{"formula": "MgNi3B (magnesium nickel boride)", "sg": "Pm-3m, cubic", "xc": "DFT-r2SCAN", "electric field gradient Vzz at Mg [×10²¹ V/m²]": 0.00, "electric field gradient Vzz at Ni [×10²¹ V/m²]": 1.79, "asymmetry parameter η of the Ni EFG tensor": 0.00, "Ni NQCC (absolute value) [MHz]": 7.02, "highest NQR transition frequency for Ni [MHz]": 3.51, "electric field gradient Vzz at B [×10²¹ V/m²]": 0.00}
{"formula": "Mn3Fe", "sg": "Amm2", "xc": "DFT-r2SCAN", "electric field gradient Vzz at Fe [×10²¹ V/m²]": 4.19, "asymmetry parameter η of the Fe EFG tensor": 0.49}
{"formula": "PaHTeBr", "sg": "R3m, rhombohedral", "xc": "r2SCAN+rVV10", "electric field gradient Vzz at Br [×10²¹ V/m²]": 1.42, "asymmetry parameter η of the Br EFG tensor": 0.00, "Br NQCC (absolute value) [MHz]": 10.6, "highest NQR transition frequency for Br [MHz]": 5.29}
{"formula": "Ba2Rh4InSb3 (barium rhodium indium antimonide)", "sg": "P-4m2, tetragonal", "xc": "DFT-r2SCAN", "electric field gradient Vzz at Ba [×10²¹ V/m²]": -2.24, "asymmetry parameter η of the Ba EFG tensor": 0.66, "Ba NQCC (absolute value) [MHz]": 12.8, "highest NQR transition frequency for Ba [MHz]": 6.85, "electric field gradient Vzz at In [×10²¹ V/m²]": 2.03, "asymmetry parameter η of the In EFG tensor": 0.00}
{"formula": "Bi3La8SbTe4", "sg": "R-3m, rhombohedral", "xc": "r2SCAN+rVV10", "electric field gradient Vzz at Bi [×10²¹ V/m²]": 3.42, "asymmetry parameter η of the Bi EFG tensor": 0.01, "Bi NQCC (absolute value) [MHz]": 34.9, "highest NQR transition frequency for Bi [MHz]": 5.81, "electric field gradient Vzz at Sb [×10²¹ V/m²]": 1.50, "asymmetry parameter η of the Sb EFG tensor": 0.00}
{"formula": "ZnSnF4 (zinc tin fluoride)", "sg": "C2/c, monoclinic", "xc": "DFT-r2SCAN", "electric field gradient Vzz at Zn [×10²¹ V/m²]": -2.88, "asymmetry parameter η of the Zn EFG tensor": 0.37, "Zn NQCC (absolute value) [MHz]": 8.49, "highest NQR transition frequency for Zn [MHz]": 2.48, "electric field gradient Vzz at Sn [×10²¹ V/m²]": -17.2, "asymmetry parameter η of the Sn EFG tensor": 0.98}
{"formula": "BaMgSb2", "sg": "P4/nmm", "xc": "r2SCAN+rVV10", "electric field gradient Vzz at Mg [×10²¹ V/m²]": 0.01}
{"formula": "CoRhPt intermetallic", "sg": "I4mm, tetragonal", "xc": "DFT-r2SCAN", "electric field gradient Vzz at Co [×10²¹ V/m²]": 3.54, "asymmetry parameter η of the Co EFG tensor": 0.00, "Co NQCC (absolute value) [MHz]": 36.0, "highest NQR transition frequency for Co [MHz]": 7.71, "asymmetry parameter η of the Rh EFG tensor": 0.00}